Calculations on Ni6MoSi6 (P6/mmm, #191) with GFN1-xTB (tight binding) yield a volume of the conventional unit cell (13 atoms) of 176.6 Å³ and a volume per atom of 13.58 Å³. Calculations on CrGeOS (R3m, #160) with r²SCAN+rVV10 yield a unit-cell volume (hexagonal axes) of 180.8 Å³ and a number of formula units Z of 3. Calculations on TaNi2Si2 (Fmmm, #69) with r²SCAN yield a unit cell volume (20 atoms) of 253.0 Å³. Calculations on Cd4MnTe5 (I-4, #82) with r²SCAN+rVV10 yield a unit cell volume (Z = 2) of 677.4 Å³.